Calculated properties

Ta3Nb3As3Sb2P (C2, no. 5) / DFT (LDA) / cell volume V: 426.8 Å³ / number of atoms in the cell: 24
Mg5Ag (Amm2, no. 38) / DFT-r2SCAN / cell volume V: 249.7 Å³ / number of formula units Z: 2
BaSrAsI (R3m, no. 160) / DFT-PBEsol / cell volume V (hexagonal axes): 451.7 Å³ / number of formula units Z: 3 / volume per atom: 37.64 Å³
BaSrBe2O(BO3)2 (P312) / r2SCAN+rVV10 / cell volume V (Z = 1): 150.7 Å³ / volume per atom: 11.59 Å³